{"formula": "HfTiNbN3", "sg": "Imm2", "xc": "PET-OMat-S (machine-learned potential)", "unit cell volume [Å³]": 130.2, "number of formula units Z": 2}
{"formula": "CaZn2AlGa", "sg": "No. 22", "xc": "LDA", "cell volume [Å³]": 356.0, "number of formula units Z": 4, "volume per atom [Å³]": 17.80}
{"formula": "Sn2SiGeO8", "sg": "No. 71", "xc": "PET-MAD-S 1.6 (machine-learned potential)", "unit cell volume [Å³]": 246.6, "number of atoms in the cell": 24, "volume per atom [Å³]": 10.27}
{"formula": "CSi5", "sg": "No. 119", "xc": "PET-OMAD-S (machine-learned potential)", "unit cell volume [Å³]": 196.2, "number of atoms in the cell": 12}
{"formula": "TaHfVC2", "sg": "No. 160", "xc": "r2SCAN", "volume of the conventional unit cell (hexagonal axes, 15 atoms) [Å³]": 187.4}
{"formula": "Ta2PdSe5", "sg": "No. 63", "xc": "r2SCAN+rVV10", "cell volume (Z = 4) [Å³]": 737.3}
{"formula": "Sr4V2Fe7O17", "sg": "No. 5", "xc": "PBE+U", "cell volume V (Z = 2) [Å³]": 781.8}
{"formula": "Mn3CuIn4", "sg": "No. 139", "xc": "r2SCAN", "remark": "not the ground state; doubtful", "volume of the conventional unit cell [Å³]": 290.7, "number of formula units Z": 2, "volume per atom [Å³]": 18.17}
{"formula": "Hf4Fe3Zn", "sg": "No. 123", "xc": "vdW-DF-cx", "cell volume [Å³]": 124.9, "number of formula units Z": 1, "volume per atom [Å³]": 15.61}
{"formula": "Ti5Cu3Co2", "sg": "P3m1", "xc": "PET-OMat-S (machine-learned potential)", "unit cell volume [Å³]": 143.1, "number of atoms in the cell": 10}
{"formula": "KNaReH9", "sg": "Pnma", "xc": "r2SCAN", "volume of the conventional unit cell [Å³]": 494.9, "number of formula units Z": 4}
{"formula": "Fe2CoNi", "sg": "No. 47", "xc": "LDA", "remark": "doubtful", "volume of the conventional unit cell [Å³]": 40.30, "number of formula units Z": 1}
{"formula": "Cs2BaP2O7", "sg": "P21/c", "xc": "r2SCAN+rVV10", "conventional cell volume (Z = 4) [Å³]": 877.4}
{"formula": "Rh2RuAl4", "sg": "No. 160", "xc": "HISS", "unit cell volume (hexagonal axes, Z = 3) [Å³]": 299.3}
{"formula": "PbZnSSe", "sg": "P4/mmm", "xc": "LDA", "unit-cell volume (4 atoms) [Å³]": 87.67, "volume per atom [Å³]": 21.92}
{"formula": "Ba3Pd7B2", "sg": "R-3m", "xc": "r2SCAN", "cell volume (hexagonal axes) [Å³]": 675.7, "number of atoms in the cell": 36, "volume per atom [Å³]": 18.77}